Crystal  Symmetry  Method  Result  measured
C11H18O3S2  C2  r2SCAN+rVV10  energy above hull 164 meV/atom; cohesive energy 4.40 eV/atom; density 1.45 g/cm³  -
Li2ScPuO6  R3  r2SCAN+U  energy above hull 68 meV/atom; density 5.90 g/cm³  -
AgCd2PaO6  C2/m  r²SCAN  energy above hull 81 meV/atom; cohesive energy 4.68 eV/atom; density 7.44 g/cm³; formation energy with spin-orbit coupling -1.844 eV/atom  -
RbNaTcO4  I-4  r²SCAN  energy above hull 88 meV/atom; cohesive energy 4.53 eV/atom; density 2.73 g/cm³  -
Mg3TeO6  R-3  r²SCAN  energy above hull 0.0 meV/atom; cohesive energy 4.78 eV/atom; density 4.47 g/cm³; formation energy with spin-orbit coupling -2.329 eV/atom  density 4.45 g/cm³ (single crystal, X-ray density, X-ray diffraction)
C16H16O2S  P-1  r2SCAN+rVV10  energy above hull 130 meV/atom; cohesive energy 5.01 eV/atom; density 1.41 g/cm³  -
Fr2KYbF6  Fm-3m  r²SCAN  energy above hull 0.0 meV/atom; density 6.07 g/cm³; formation energy with spin-orbit coupling -3.464 eV/atom  -
YAg5Se4  Immm  r²SCAN  energy above hull 66 meV/atom; cohesive energy 3.45 eV/atom; density 6.62 g/cm³  -
GdZn3As3  P63/mmc  r²SCAN  energy above hull 0.0 meV/atom; cohesive energy 3.11 eV/atom; density 6.38 g/cm³  -
C15H19NO3S  P-1  r2SCAN+rVV10  energy above hull 178 meV/atom; cohesive energy 4.72 eV/atom; density 1.46 g/cm³  -
CsFeSbF6  P1  r2SCAN+U  energy above hull 82 meV/atom; density 4.14 g/cm³; formation energy with spin-orbit coupling -2.598 eV/atom  -
HgAl4O7  C2/c  r²SCAN  energy above hull 65 meV/atom; cohesive energy 5.65 eV/atom; density 4.68 g/cm³; formation energy with spin-orbit coupling -2.756 eV/atom  -
Ag2CuAsO4  P1  r²SCAN  energy above hull 71 meV/atom; cohesive energy 3.75 eV/atom; density 6.44 g/cm³  -
Hg3VO2F6  C2/m  r2SCAN+U+rVV10  energy above hull 25 meV/atom; density 7.30 g/cm³; formation energy with spin-orbit coupling -1.863 eV/atom  -
Sr6Lu2Al4O15  C2  r²SCAN  energy above hull 0.0 meV/atom; cohesive energy 6.18 eV/atom; density 5.34 g/cm³  -
GaNb(PO4)2(SO4)  Cc  r²SCAN  energy above hull 23 meV/atom; cohesive energy 5.35 eV/atom; density 3.23 g/cm³  -